Calculated properties

Q: What does r2SCAN+rVV10 give for tolbachite (CuCl2)?
A: The net magnetic moment μ is 0.00 μ_B/atom.

Task: estimate the DFT-r2SCAN result for Ta3IrGe2C (Fd-3m).
Answer: net magnetic moment μ 0.00 μ_B/atom

Q: What does r2SCAN+U give for Cs3NpBr6 (P21/c)?
A: The net magnetic moment μ is 0.40 μ_B/atom.

Q: What does DFT-r2SCAN give for UAu2 (P6/mmm)?
A: The net magnetic moment μ is 0.00 μ_B/atom.

Task: estimate the DFT-HSE06 result for ErAuCu4 (F-43m) (under biaxial strain of +2.4% in the (001) plane).
Answer: net magnetic moment μ 0.56 μ_B/atom

Q: What does DFT-r2SCAN give for Sc6MnSb2 (P-62m)?
A: The net magnetic moment μ is 0.14 μ_B/atom.

Q: What does DFT-PBEsol give for TaMoCo3Cu (R3m)?
A: The net magnetic moment μ is 0.10 μ_B/atom.

Q: What does DFT-r2SCAN give for Y2MnO2Se2 (P-4m2)?
A: The net magnetic moment μ is 0.00 μ_B/atom.

Task: estimate the DFT-r2SCAN result for SrCo2Zn9 (I4_1/amd).
Answer: net magnetic moment μ 0.00 μ_B/atom

Q: What does r2SCAN+U give for AgNiRhF6 (P4_2nm)?
A: The net magnetic moment μ is 0.00 μ_B/atom.

Task: estimate the DFT-r2SCAN result for Nb2PdIn (I4/mmm).
Answer: net magnetic moment μ 0.00 μ_B/atom

Task: estimate the DFT-PBEsol result for LuFeC2 (P4/nmm).
Answer: net magnetic moment μ 0.19 μ_B/atom

Q: What does r2SCAN+rVV10 give for Mg3SiPo (R-3m)?
A: The net magnetic moment μ is 0.00 μ_B/atom.

Q: What does DFT-r2SCAN give for Ni2BiS (Pmma)?
A: The net magnetic moment μ is 0.00 μ_B/atom.

Q: What does r2SCAN+U+rVV10 give for KCu2MoBr8 (P-1)?
A: The net magnetic moment μ is 0.00 μ_B/atom.

Task: estimate the DFT-HSE06 result for Ba4WO7 (C2/c).
Answer: net magnetic moment μ 0.00 μ_B/atom

Q: What does DFT-r2SCAN give for NaCoNiAs2 (I-4m2)?
A: The net magnetic moment μ is 0.00 μ_B/atom.

Q: What does DFT-r2SCAN give for Co4Ir (I4/m)?
A: The net magnetic moment μ is 1.73 μ_B/atom.

Q: What does r2SCAN+U give for MgNiSi2O6 (C2/c)?
A: The net magnetic moment μ is 0.00 μ_B/atom.

Q: What does DFT-r2SCAN give for Ti2S3 (C2/m)?
A: The net magnetic moment μ is 0.00 μ_B/atom.

Q: What does r2SCAN+U give for KLa2CuO4 (P-3m1)?
A: The net magnetic moment μ is 0.00 μ_B/atom.

Task: estimate the r2SCAN+U result for CuNiHfO4 (P2/c).
Answer: net magnetic moment μ 0.03 μ_B/atom

Q: What does r2SCAN+rVV10 give for NpF5 (I4/m)?
A: The net magnetic moment μ is 0.00 μ_B/atom.

Q: What does r2SCAN+rVV10 give for La6AuTe2 (P-62m)?
A: The net magnetic moment μ is 0.18 μ_B/atom.

Task: estimate the DFT-r2SCAN result for La4AgAu (P4/mcc).
Answer: net magnetic moment μ 0.00 μ_B/atom

Task: estimate the DFT-PBEsol result for Fe5CoGa2 (Pbam) (-1.5% uniaxial strain along [100], other dimensions held).
Answer: net magnetic moment μ 1.62 μ_B/atom

Task: estimate the r2SCAN+rVV10 result for Zr2CBi2 (R-3m).
Answer: net magnetic moment μ 0.00 μ_B/atom

Task: estimate the r2SCAN+rVV10 result for Ac2MgNpS6 (P2_1/c).
Answer: net magnetic moment μ 0.30 μ_B/atom

Q: What does DFT-r2SCAN give for a (1 1 0)-oriented surface of MnRuCoSn (F-43m) (thickness t = 8.6 Å)?
A: The net magnetic moment μ is 1.31 μ_B/atom.

Task: estimate the DFT-r2SCAN result for Yb2GaAsO6 (C2/m).
Answer: net magnetic moment μ 0.00 μ_B/atom

Q: What does DFT-r2SCAN give for AcVO4 (I4_1/amd)?
A: The net magnetic moment μ is 0.00 μ_B/atom.

Task: estimate the DFT-r2SCAN result for NbCoB2 (Pnma).
Answer: net magnetic moment μ 0.00 μ_B/atom